Computed values

CuCoO2 (space group P63/mmc), temperature: 300 / Boltzmann equation in r²SCAN+U / mean lattice thermal conductivity in r2SCAN+U at 300 K 123.7 W/(m K)